r2SCAN with spin–orbit coupling predicts that löllingite-type RuAs2 (remark: The undoped crystal's own electrons and holes change the coefficient by 10 μV/K or more up to 10¹⁸ per cm³ at 600 K and up to 10²⁰ at 900 K, and the second set's often at heavier doping and lower temperature too. Those values hang on the gap, and on giving electrons and holes the same relaxation time. r2SCAN usually makes a gap too narrow. HSE06 gives these bands a gap of 0.97 eV) has a undoped Seebeck coefficient (c, 300 K) of 220 μV/K, a undoped Seebeck coefficient (c, 600 K) of -18 μV/K and a undoped Seebeck coefficient (c, 900 K) of -90 μV/K. r2SCAN with spin–orbit coupling predicts that PdGeS (space group Pca21, #29) (remark: The undoped crystal's own electrons and holes change the coefficient by 10 μV/K or more up to 10¹⁸ per cm³ at 300 K, up to 10¹⁹ at 600 K and up to 10²⁰ at 900 K, and the second set's often at heavier doping and lower temperature too. Those values, of which some even have their sign reversed, hang on the gap, and on giving electrons and holes the same relaxation time. r2SCAN usually makes a gap too narrow. HSE06 gives these bands a gap of 0.46 eV) has a undoped Seebeck coefficient (a, 300 K) of -204 μV/K, a undoped Seebeck coefficient (a, 600 K) of -130 μV/K, a undoped Seebeck coefficient (a, 900 K) of -99 μV/K, a undoped Seebeck coefficient (b, 600 K) of -27 μV/K and a undoped Seebeck coefficient (b, 900 K) of -10 μV/K. r2SCAN with spin–orbit coupling predicts that CsCl-type RuTi (remark: The undoped crystal's own electrons and holes change the coefficient by 10 μV/K or more up to 10²¹ per cm³ at 300 K, up to 10²¹ at 600 K and up to 10²¹ at 900 K, and the second set's often at heavier doping and lower temperature too. Those values hang on the overlap, and on giving electrons and holes the same relaxation time. HSE06 gives these bands no gap) has a undoped Seebeck coefficient (300 K) of 3 μV/K, a undoped Seebeck coefficient (600 K) of 7 μV/K and a undoped Seebeck coefficient (900 K) of 10 μV/K. r2SCAN with spin–orbit coupling predicts that chalcopyrite BeGeP2 (remark: The undoped crystal's own electrons and holes change the coefficient by 10 μV/K or more up to 10¹⁸ per cm³ at 900 K, and the second set's often at heavier doping and lower temperature too. Those values hang on the gap, and on giving electrons and holes the same relaxation time. r2SCAN usually makes a gap too narrow. HSE06 gives these bands a gap of 1.58 eV) has a undoped Seebeck coefficient (600 K) of 77 μV/K and a undoped Seebeck coefficient (900 K) of 90 μV/K.